Computed values

[DFT-r2SCAN] U3Cu3Sn4 (I-43d): conventional cell volume (40 atoms) = 888.8 Å³
[MACE-MPA-0 (machine-learned potential)] VMoTa2C4 (C2/m): conventional cell volume (16 atoms) = 168.0 Å³, volume per atom = 10.50 Å³
[N12] Nb3TaB2C2 (Cm): conventional cell volume = 171.6 Å³, number of formula units Z = 2
[DFT-r2SCAN] W2PbBa3O6F8 (P1): conventional cell volume = 309.3 Å³, number of formula units Z = 1
[DFT (LDA)] PbPt2Sc (Fm-3m): conventional cell volume = 287.3 Å³, number of formula units Z = 4
[DFT-PBEsol] cesium peroxide (Immm): conventional cell volume (8 atoms) = 203.1 Å³
[PET-MAD-S 1.6+D3(BJ) (machine-learned potential)] AlGa3In3YN8 (Pm): conventional cell volume = 215.1 Å³, number of atoms in the cell = 16
[DFT-r2SCAN] Pt5In (Cmmm): conventional cell volume = 190.6 Å³, number of atoms in the cell = 12, volume per atom = 15.88 Å³
[EAM (force field)] Au3Fe (Pm-3m) (remark: not the ground state): conventional cell volume (Z = 1) = 62.02 Å³
[WC] PbHfO3 (P4mm): conventional cell volume = 70.94 Å³, number of atoms in the cell = 5
[r2SCAN+rVV10] germania (P-3m1): conventional cell volume = 32.28 Å³, number of atoms in the cell = 3
[PET-OMat-S (machine-learned potential)] CaVNO2 (I4/mcm): conventional cell volume (Z = 4) = 221.1 Å³
[r2SCAN+U] Cs4NiVO6 (P-1): conventional cell volume = 577.2 Å³, number of atoms in the cell = 24
[DFT-r2SCAN] Co10YLa (P6/mmm): conventional cell volume (Z = 1) = 171.7 Å³
[PBE+D3] TlAsSe2 (P2_1/c): conventional cell volume = 1716 Å³, number of formula units Z = 16, volume per atom = 26.82 Å³
[rigid-ion Morse (force field)] ordered Sn0.5Ge0.5O2 (P2_1/m) (remark: doubtful): conventional cell volume (12 atoms) = 140.9 Å³